Calculated properties

r2SCAN+U run on MoFeLaBaO6 in Amm2 finished: formation energy = -2.70 eV/atom